First-principles data

Formula	Space group	System	Method	Result
Mg2As2O7	C2/m	at 15 GPa	HSE06+BSE	binding energy of the lowest direct exciton 0.913 eV; energy of the lowest bright exciton 5.293 eV; refractive index at 589 nm with excitons 1.782
stillwellite-type LaSiBO5	P31	neutral O vacancy, lattice site 3a (0.55 0.4 0.67), μ_O at the O-rich limit	r2SCAN meta-GGA	formation energy 5.91 eV
tetragonal Tl3MnCl7	P4/mbm	-	r2SCAN+U+rVV10	band centre from the valence band top (filled shells, Cl 3p) -2.13 eV
monoclinic CoRhAs2	P21/m	-	r2SCAN meta-GGA	elastic constant (C46) -10.0 GPa
orthorhombic Si2(CN2)N2	Aea2	N antisite on the Si site	HSE06 hybrid DFT	transition level above valence band (+1/0) 1.45 eV; transition level below conduction band (+1/0) 4.35 eV; transition level above valence band (0/-1) 2.46 eV; transition level below conduction band (0/-1) 3.33 eV; transition level above valence band (-1/-2) 3.34 eV; transition level below conduction band (-1/-2) 2.45 eV
C2H3BF4LiN	P21/c	-	r2SCAN+rVV10	elastic constant (C11) 21.7 GPa; elastic constant (C12) 10.4 GPa; elastic constant (C13) 8.8 GPa; elastic constant (C22) 19.2 GPa; elastic constant (C23) 8.0 GPa; elastic constant (C33) 19.3 GPa
In2TeSe	Ima2	-	N12	highest zone-centre vibration of the computed cell 211.6 cm⁻¹
orthorhombic Sr4Bi2S	Cmce	p-type carriers	HSE06 + SOC	Seebeck coefficient at 300 K (doping 1e+18 per cm³) 341 μV/K; Seebeck coefficient at 300 K (doping 1e+19 per cm³) 170 μV/K; Seebeck coefficient at 300 K (doping 1e+20 per cm³) 81 μV/K; Seebeck coefficient at 300 K (doping 1e+21 per cm³) 31 μV/K
monoclinic KBiTiO4(100) surface	P21/c	against: CdTe	band alignment (HSE06, as a correction to r2SCAN+rVV10)	barrier for electrons from CdTe by HSE06 at the most stable face 3.61 eV; barrier for holes from CdTe by HSE06 at the most stable face -1.38 eV; limiting barrier from CdTe by HSE06 -1.38 eV
orthorhombic ZrAs2 (zirconium diarsenide)	Pnma	-	HSE06 + SOC	undoped conductivity over relaxation time (300 K) 63 ×10¹⁸ per Ω m s; undoped conductivity over relaxation time (600 K) 67 ×10¹⁸ per Ω m s; undoped conductivity over relaxation time (900 K) 72 ×10¹⁸ per Ω m s
orthorhombic Rb2PbF4	Pbam	-	r2SCAN meta-GGA	energy above hull 20 meV/atom; cohesive energy 3.86 eV/atom; density 5.02 g/cm³; formation energy with spin-orbit coupling -2.686 eV/atom
monoclinic Ca2Cu2Zn	C2/c	-	r2SCAN meta-GGA	mean Bader charge (Ca) 1.31 e; mean Bader charge (Cu) -0.94 e; mean Bader charge (Zn) -0.75 e